Computed values

compound; symmetry; system; method; result
F; P63/m; -; HSE06+D3; lowest optical phonon at the zone centre (negative if imaginary) -41.52 cm⁻¹
ScGeIO6; P312; keeping the ScPbIO6 lattice; HISS; lowest optical phonon at the zone centre (negative if imaginary) -168.5 cm⁻¹
Ta2Nb2CN; Imm2; -; PET-OMat-S (machine-learned potential); lowest optical phonon at the zone centre (negative if imaginary) 120.5 cm⁻¹
ZrNiCuAl; F-43m; -; HISS; lowest optical phonon at the zone centre (negative if imaginary) 120.3 cm⁻¹
CaCdO2; R-3m; -; SevenNet-l3i5 (machine-learned potential); lowest optical phonon at the zone centre (negative if imaginary) 119.3 cm⁻¹
NbRh3In2; P4/mmm; -; r2SCAN; lowest optical phonon at the zone centre (negative if imaginary) 79.77 cm⁻¹
NiAuPb2; P-3m1; (10-10) biaxial strain, ε = -2.4%; PET-MAD-S 1.6 (machine-learned potential); lowest optical phonon at the zone centre (negative if imaginary) 74.29 cm⁻¹
tetragonal CHN; I4mm; at 4.5 GPa; r2SCAN+D3(BJ); lowest optical phonon at the zone centre (negative if imaginary) 307.1 cm⁻¹
Na4Au2PSb; Amm2; -; r2SCAN; lowest optical phonon at the zone centre (negative if imaginary) 41.44 cm⁻¹
Ba2Rh2Si3Ge3; C2; uniaxially strained by -2.25% along [001]; PBEsol; lowest optical phonon at the zone centre (negative if imaginary) 85.20 cm⁻¹
Cd4SSe2Te; Pmm2; -; PET-OMAD-S (machine-learned potential); "lowest optical phonon at the zone centre (negative if imaginary) 30.59 cm⁻¹; mean lattice thermal conductivity at 300 K 4.105 W/(m K); mean lattice thermal conductivity at 300 K with a single isotope of each element 4.166 W/(m K)"
TiZr2S3Se3; P3m1; on the lattice of HfZr2S3Se3; MACE-MPA-0+D3(BJ) (machine-learned potential); lowest optical phonon at the zone centre (negative if imaginary) 18.25 cm⁻¹
Ca2BiI; P3m1; -; PBEsol; "lowest optical phonon at the zone centre (negative if imaginary) 46.51 cm⁻¹; mean electronic relative permittivity 6.407; long-wavelength refractive index (mean over directions) 2.531"
KS; P63/mmc; -; PET-OMat-S (machine-learned potential); lowest optical phonon at the zone centre (negative if imaginary) 35.61 cm⁻¹
CuAlSnSe4; Imma; -; PET-OMat-S (machine-learned potential); lowest optical phonon at the zone centre (negative if imaginary) 55.72 cm⁻¹
AlB5N6; P3m1; at a pressure of 10 GPa; r2SCAN; "lowest optical phonon at the zone centre (negative if imaginary) 161.2 cm⁻¹; mean lattice thermal conductivity at 300 K 259.4 W/(m K); lattice thermal conductivity across the c axis at 300 K 335.8 W/(m K); mean lattice thermal conductivity at 300 K with a single isotope of each element 330.9 W/(m K)"